According to r2SCAN, Pd6Ba2BP (R-3m) has a hull distance of 70 meV atom⁻¹, a cohesive energy (E_coh) of 4.45 eV/atom, a total DOS at the Fermi energy of 0.40 per eV per atom, a band value of the electronic specific heat coefficient of 9.3 mJ/(mol K²) and a crystal density of 8.36 g cm⁻³.

At the r2SCAN level, SnTi4C2Sb (P-6m2) shows a hull distance of 32 meV atom⁻¹, a cohesive energy (E_coh) of 5.75 eV/atom, a total DOS at the Fermi energy of 0.52 per eV per atom, a band value of the electronic specific heat coefficient of 9.76 mJ/(mol K²), a crystal density of 6.35 g cm⁻³ and a formation energy E_f calculated with spin–orbit coupling (SOC) of -0.779 eV/atom.

As measured, MoB (Cmcm) has a density of 8.4 g/cm³ (β). As measured, MoB (phase not stated) has a Sommerfeld coefficient of 2.32 mJ/(mol K²). At the r2SCAN level, orthorhombic molybdenum monoboride (MoB) shows a hull distance of 12 meV atom⁻¹, a cohesive energy (E_coh) of 6.42 eV/atom, a total DOS at the Fermi energy of 0.43 per eV per atom, a band value of the electronic specific heat coefficient of 2.02 mJ/(mol K²) and a crystal density of 8.61 g cm⁻³.

Experimentally, Pt3Zr (P63/mmc) has a formation enthalpy of -552 kJ/mol, or -1.43 eV/atom (298 K). At the r2SCAN level, L12 Pt3Zr shows a hull distance of 14 meV atom⁻¹, a cohesive energy (E_coh) of 6.79 eV/atom, a total DOS at the Fermi energy of 0.11 per eV per atom, a band value of the electronic specific heat coefficient of 1.04 mJ/(mol K²), a crystal density of 17.27 g cm⁻³ and a formation energy E_f calculated with spin–orbit coupling (SOC) of -1.075 eV/atom.

At the r2SCAN level, IrRhLaGe2 (I-4m2) shows a hull distance of 2 meV atom⁻¹, a cohesive energy (E_coh) of 5.77 eV/atom, a total DOS at the Fermi energy of 0.36 per eV per atom, a band value of the electronic specific heat coefficient of 4.25 mJ/(mol K²), a crystal density of 10.28 g cm⁻³ and a formation energy E_f calculated with spin–orbit coupling (SOC) of -0.913 eV/atom.

According to r2SCAN, PdTi7 (I4/mmm) has a hull distance of 54 meV atom⁻¹, a cohesive energy (E_coh) of 4.73 eV/atom, a total DOS at the Fermi energy of 0.73 per eV per atom, a band value of the electronic specific heat coefficient of 13.68 mJ/(mol K²) and a crystal density of 5.44 g cm⁻³.

At the r2SCAN level, ZnAuZr2 (P4/mmm) shows a hull distance of 67 meV atom⁻¹, a cohesive energy (E_coh) of 4.46 eV/atom, a total DOS at the Fermi energy of 0.88 per eV per atom, a band value of the electronic specific heat coefficient of 8.28 mJ/(mol K²), a crystal density of 9.74 g cm⁻³ and a formation energy E_f calculated with spin–orbit coupling (SOC) of -0.410 eV/atom.

According to r2SCAN, AuPdO2 (C2/m) has a hull distance of 41 meV atom⁻¹, a cohesive energy (E_coh) of 3.64 eV/atom, a total DOS at the Fermi energy of 0.10 per eV per atom, a band value of the electronic specific heat coefficient of 0.92 mJ/(mol K²), a crystal density of 10.04 g cm⁻³ and a formation energy E_f calculated with spin–orbit coupling (SOC) of -0.338 eV/atom.

At the r2SCAN level, Pt2RuTa3 (Pmma) shows a hull distance of 70 meV atom⁻¹, a cohesive energy (E_coh) of 7.45 eV/atom, a total DOS at the Fermi energy of 0.85 per eV per atom, a band value of the electronic specific heat coefficient of 12.06 mJ/(mol K²), a crystal density of 17.85 g cm⁻³ and a formation energy E_f calculated with spin–orbit coupling (SOC) of -0.536 eV/atom.

At the r2SCAN level, ZnPt6V (P4/mmm) shows a hull distance of 0.0 meV atom⁻¹, a cohesive energy (E_coh) of 5.52 eV/atom, a total DOS at the Fermi energy of 0.79 per eV per atom, a band value of the electronic specific heat coefficient of 14.88 mJ/(mol K²), a crystal density of 18.14 g cm⁻³ and a formation energy E_f calculated with spin–orbit coupling (SOC) of -0.475 eV/atom.

At the r2SCAN level, YZr3Al8 (R3m) shows a hull distance of 22 meV atom⁻¹, a cohesive energy (E_coh) of 4.74 eV/atom, a total DOS at the Fermi energy of 0.40 per eV per atom, a band value of the electronic specific heat coefficient of 11.4 mJ/(mol K²) and a crystal density of 4.40 g cm⁻³.

According to r2SCAN, Al2Ni9Zr (P4/mmm) has a hull distance of 11 meV atom⁻¹, a cohesive energy (E_coh) of 4.98 eV/atom, a total DOS at the Fermi energy of 0.59 per eV per atom, a band value of the electronic specific heat coefficient of 16.6 mJ/(mol K²) and a crystal density of 8.05 g cm⁻³.

At the r2SCAN level, Ga7CoLa2 (P-4m2) shows a hull distance of 46 meV atom⁻¹, a cohesive energy (E_coh) of 3.79 eV/atom, a total DOS at the Fermi energy of 0.32 per eV per atom, a band value of the electronic specific heat coefficient of 7.5 mJ/(mol K²) and a crystal density of 6.99 g cm⁻³.

At the r2SCAN level, Ni3ScP2 (C2/m) shows a hull distance of 0.0 meV atom⁻¹, a cohesive energy (E_coh) of 5.08 eV/atom, a total DOS at the Fermi energy of 0.49 per eV per atom, a band value of the electronic specific heat coefficient of 6.96 mJ/(mol K²) and a crystal density of 6.27 g cm⁻³.

According to r2SCAN, Zn3Au4Sc2 (C2/m) has a hull distance of 53 meV atom⁻¹, a cohesive energy (E_coh) of 3.46 eV/atom, a total DOS at the Fermi energy of 0.45 per eV per atom, a band value of the electronic specific heat coefficient of 9.54 mJ/(mol K²), a crystal density of 11.35 g cm⁻³ and a formation energy E_f calculated with spin–orbit coupling (SOC) of -0.567 eV/atom.

According to r2SCAN, Ag2CuSc (I-4m2) has a hull distance of 109 meV atom⁻¹, a cohesive energy (E_coh) of 3.55 eV/atom, a total DOS at the Fermi energy of 0.40 per eV per atom, a band value of the electronic specific heat coefficient of 3.72 mJ/(mol K²) and a crystal density of 8.05 g cm⁻³.